| Formula | Symmetry | Functional | Unit cell volume (hexagonal axes) [Å³] | Number of atoms in the cell |
|---|---|---|---|---|
| Sc5Sb4Se | R-3m | r2SCAN+rVV10 | 723.9 | 30 |